Simulation summary

Q: What does r²SCAN+rVV10 give for Al2Ga2Ge3SiSe4 (space group R3m, no. 160)?
A: The magnetic moment is 0.00 μB/formula unit.